Calculated properties

1. MnNi4Ge6 [I-42m]: MACE-MPA-0 (machine-learned potential) unit cell volume (22 atoms) 338.4 Å³
2. hexagonal MnZr₃Sc₃As₂ [P6̄2m, #189]: r²SCAN unit cell volume 177.8 Å³, number of formula units Z 1, volume per atom 19.75 Å³